Simulation summary

At the DFT (r2SCAN) level, Pd5Pt (space group P4/mmm) shows a unit cell volume of 89.81 Å³, a number of atoms in the cell of 6 and a volume per atom of 14.97 Å³.

According to DFT (r2SCAN), F<sub>8</sub>GeSr<sub>2</sub> (space group C2/m) has a conventional cell volume (Z = 2) of 325.0 Å³ and a volume per atom of 14.77 Å³.

At the AM05 level, InNi<sub>3</sub> (space group I4/mmm) shows a unit cell volume (8 atoms) of 99.45 Å³.

According to DFT (r2SCAN), Ba<sub>2</sub>O<sub>9</sub>Ta<sub>5</sub> (space group P4/mmm) has a volume of the unit cell (Z = 1) of 212.3 Å³.

According to PET-OMAD-S (machine-learned potential), ordered Cd<sub>0.5</sub>Zn<sub>0.5</sub>S (space group P-4m2) has a cell volume (4 atoms) of 87.34 Å³ and a volume per atom of 21.84 Å³.

At the DFT (r2SCAN) level, B<sub>29</sub>Ba<sub>5</sub>O<sub>4</sub> (space group C2) shows a unit cell volume of 1678 Å³ and a number of atoms in the cell of 152.

At the DFT (r2SCAN) level, Cd<sub>3</sub>MgPo<sub>4</sub> (space group P-43m) shows a unit-cell volume of 304.7 Å³ and a number of formula units Z of 1.

At the DFT (r2SCAN) level, θ-TaN (space group P-6m2) shows a unit-cell volume (2 atoms) of 21.54 Å³.